{"compound": "Cd2OS", "space_group": "P3m1, #156", "system": "neutral vacancy on the Cd sublattice (VCd) (next to 3 O and 1 S), supercell size: 36 atoms", "method": "LDA", "calculated gap between filled and empty levels [eV]": 0.000}
{"compound": "Sc4AlN5", "space_group": "I4/m", "method": "GGA-PBEsol", "calculated gap between filled and empty levels [eV]": 0.165, "calculated widest gap near the Fermi level [eV]": 0.211}
{"compound": "cesium potassium silver antimonide Cs3KAg2Sb2", "space_group": "Pm, #6", "system": "Pb atom occupying an Ag lattice site (PbAg), 1 of 8 replaced", "method": "HSE", "calculated gap between filled and empty levels [eV]": 0.000}
{"compound": "SbTe", "space_group": "P-3m1", "system": "Cd substituting for Sb (site 1 of 3), 1 in 18", "method": "rev-vdW-DF2", "calculated gap between filled and empty levels [eV]": 0.000}
{"compound": "HgZn2SSe2", "space_group": "Cm, #8", "system": "Sb atom occupying a Se lattice site (SbSe) (next to 2 Hg and 2 Zn), 1 of 12 replaced", "method": "HSE", "calculated gap between filled and empty levels [eV]": 0.000}
{"compound": "MgVSiO5", "space_group": "Cc, #9", "system": "neutral Si antisite on the vanadium site (Si_V), supercell size: 32 atoms", "method": "HSE", "calculated gap between filled and empty levels [eV]": 3.010, "net spin moment of the cell [μB]": 3, "largest spin moment on one atom [μB]": 0.833}
{"compound": "GeSi11", "space_group": "Fmm2, #42", "system": "In atom occupying a Si lattice site (InSi) (site 6 of 8), 1 of 33 replaced", "method": "LDA", "calculated gap between filled and empty levels [eV]": 0.000}
{"compound": "Sr2CrNbO6", "space_group": "C2/m", "system": "N substituting for O (5-fold site), 1 in 18", "method": "HSE", "remark": "not the ground state", "calculated gap between filled and empty levels [eV]": 1.366, "net spin moment of the cell [μB]": 8, "largest spin moment on one atom [μB]": 2.786}
{"compound": "hexagonal delafossite ScCuO2", "system": "Mo atom occupying a Sc lattice site (MoSc), 1 of 8 replaced", "method": "GGA-PBEsol", "calculated gap between filled and empty levels [eV]": 0.786}
{"compound": "In4Ga2Te3Se3", "space_group": "P3m1", "method": "LDA", "calculated gap between filled and empty levels [eV]": 0.105}
{"compound": "In4NP3", "space_group": "Pmm2", "method": "HSE", "calculated gap between filled and empty levels [eV]": 0.106}
{"compound": "zinc-blende GaSb", "space_group": "F-43m", "system": "Ag substituting for Ga, 3.7% Ag", "method": "optPBE-vdW", "calculated gap between filled and empty levels [eV]": 0.000}
{"compound": "indium gallium nitride In6GaN7", "space_group": "I-4m2, #119", "system": "As atom occupying a N lattice site (AsN) (site 1 of 4), doped with 14.3% arsenic", "method": "HSE", "calculated gap between filled and empty levels [eV]": 0.000}
{"compound": "lead cadmium tin telluride PbCdSn2Te4", "space_group": "P-1, #2", "system": "Sb atom occupying a Sn lattice site (SbSn), 1 of 8 replaced", "method": "r²SCAN-L", "calculated gap between filled and empty levels [eV]": 0.000}
{"compound": "Ge6S3SeTe2", "space_group": "P1, #1", "system": "Sb atom occupying a Te lattice site (SbTe) (site 1 of 2), 1 of 4 replaced", "method": "HSE", "calculated gap between filled and empty levels [eV]": 0.000}
{"compound": "Cd2Hg2SeTe3", "space_group": "Pmm2, #25", "system": "Bi atom occupying a Te lattice site (BiTe) (site 1 of 2), 1 of 12 replaced", "method": "r²SCAN", "calculated gap between filled and empty levels [eV]": 0.000}
{"compound": "In4NPAs2", "space_group": "Pmm2", "system": "Si substituting for P, 1 in 4", "method": "LDA", "calculated gap between filled and empty levels [eV]": 0.000}
{"compound": "lanthanum tantalum niobium oxide La2TaNbO8", "space_group": "P2, #3", "system": "P atom occupying an O lattice site (PO) (site 1 of 4), doped with 6.25% phosphorus", "method": "HSE", "calculated gap between filled and empty levels [eV]": 1.248, "net spin moment of the cell [μB]": 1, "largest spin moment on one atom [μB]": 0.399}
{"compound": "SnGe3O8", "space_group": "C2, #5", "system": "B atom occupying a Ge lattice site (BGe) (site 2 of 2), 1 of 6 replaced", "method": "HISS", "calculated gap between filled and empty levels [eV]": 3.096, "net spin moment of the cell [μB]": 1, "largest spin moment on one atom [μB]": 0.397}
{"compound": "In5As2Sb3", "space_group": "Cm, #8", "system": "neutral H interstitial (H_i), supercell size: 30 atoms", "method": "r²SCAN", "calculated gap between filled and empty levels [eV]": 0.000}
{"compound": "Ba3Sn5 intermetallic", "space_group": "Cmcm, #63", "system": "Ca atom occupying a Ba lattice site (CaBa) (10-fold site), 1 of 12 replaced", "method": "HSE", "calculated gap between filled and empty levels [eV]": 0.000}
{"compound": "CdZn7S6Te2", "space_group": "P3m1", "method": "LDA", "calculated gap between filled and empty levels [eV]": 0.000}
{"compound": "Hf2Sn2S3Se5", "space_group": "P3m1", "system": "neutral Hf interstitial, 36-atom cell", "method": "LDA", "calculated gap between filled and empty levels [eV]": 0.000}
{"compound": "Sr4GeSeI2", "space_group": "P2/m, #10", "system": "neutral vacancy on the Ge sublattice (VGe), supercell size: 32 atoms", "method": "HSE", "calculated gap between filled and empty levels [eV]": 0.000}
{"compound": "In3AlAs2Sb2", "space_group": "C2, #5", "method": "LDA", "calculated gap between filled and empty levels [eV]": 0.063}
{"compound": "Mo2S3Te", "space_group": "Pmm2, #25", "system": "Bi atom occupying a Mo lattice site (BiMo) (site 4 of 4), 1 of 8 replaced", "method": "HLE17", "calculated gap between filled and empty levels [eV]": 0.000}
{"compound": "Sb3Te2S", "space_group": "P-3m1, #164", "system": "P atom occupying a Sb lattice site (PSb) (site 2 of 3), 1 of 18 replaced", "method": "r²SCAN-L", "calculated gap between filled and empty levels [eV]": 0.046}
{"compound": "Ga6NP2As3", "space_group": "Pm, #6", "method": "HSE", "calculated gap between filled and empty levels [eV]": 0.133}
{"compound": "potassium gold bromide KAuBr6", "space_group": "P-1, #2", "system": "neutral vacancy on the Br sublattice (VBr) (3-fold site), supercell size: 32 atoms", "method": "GGA-PBEsol", "calculated gap between filled and empty levels [eV]": 0.417}
{"compound": "Tl2SiSe3", "space_group": "P-1, #2", "system": "I atom occupying a Se lattice site (ISe) (site 3 of 3), doped with 5.56% iodine", "method": "RS-DDH", "calculated gap between filled and empty levels [eV]": 1.247, "net spin moment of the cell [μB]": 1, "largest spin moment on one atom [μB]": 0.208}
{"compound": "sodium zirconium titanium fluoride NaZr2TiF11", "space_group": "C2/m, #12", "system": "O atom occupying a F lattice site (OF) (site 1 of 5), 1 of 22 replaced", "method": "HISS", "calculated gap between filled and empty levels [eV]": 2.072, "net spin moment of the cell [μB]": 3, "largest spin moment on one atom [μB]": 1.549}
{"compound": "cadmium gallium bismuth sulfide CdGa4Bi4S", "space_group": "Cm, #8", "system": "Zn atom occupying a Ga lattice site (ZnGa) (site 4 of 4), 1 of 12 replaced", "method": "HSE", "calculated gap between filled and empty levels [eV]": 0.000}